Simulation summary

Crystal	Space group	Theory	Remark	Result
4H-SiC	-	RPBE	-	cell volume V 85.62 Å³; number of atoms in the cell 8; volume per atom 10.70 Å³
orthorhombic ScSn	Cmcm, no. 63	r2SCAN meta-GGA	-	unit-cell volume (Z = 4) 189.9 Å³
Mg5SeTe4	I-4m2	HSE06 hybrid DFT	-	volume of the conventional unit cell (20 atoms) 640.8 Å³
tetragonal TaTiNbAu	P4mm, no. 99	r2SCAN meta-GGA	-	cell volume (4 atoms) 69.68 Å³
trigonal TiNbP2	P-3m1, no. 164	DFT (PBEsol)	-	unit cell volume 61.34 Å³; number of atoms in the cell 4
tetragonal Co4PdPt3	I4/mmm, no. 139	HSEsol	doubtful: it relaxed to a cell whose proportions differ from the given one's by over 8%	cell volume V 218.8 Å³; number of atoms in the cell 16
cubic Y2Ru2O7	Fd-3m, no. 227	PET-OMat-S (machine-learned potential)	-	unit-cell volume 1064 Å³; number of atoms in the cell 88
ScPt6Zn	P4/mmm	r2SCAN meta-GGA	-	unit cell volume 122.0 Å³; number of formula units Z 1
rhombohedral Sn2GePb5	R3m, no. 160	r2SCAN+SOC	-	cell volume V (hexagonal axes, 24 atoms) 906.9 Å³
hcp Mn	P63/mmc	DFT (PBE)	-	unit-cell volume (2 atoms) 21.27 Å³
tetragonal Au2In4Bi	I4mm, no. 107	DFT (PBEsol)	-	unit-cell volume (14 atoms) 325.7 Å³
HfCoIrZn	F-43m	r2SCAN meta-GGA	-	unit-cell volume 235.0 Å³; number of atoms in the cell 16; volume per atom 14.69 Å³
monoclinic Cs3La3TeS5	Cm, no. 8	r2SCAN meta-GGA	-	cell volume V (Z = 2) 832.1 Å³; volume per atom 34.67 Å³
trigonal AuMgBi	P3m1, no. 156	OFR2	-	unit-cell volume (Z = 1) 69.82 Å³
orthorhombic Te2SeO7	Pmn21, no. 31	SevenNet-l3i5+D3(BJ) (machine-learned potential)	-	cell volume V 305.9 Å³; number of formula units Z 2
BaAgGe	P4/nmm	HSE06 hybrid DFT	-	volume of the unit cell 169.8 Å³; number of formula units Z 2; volume per atom 28.30 Å³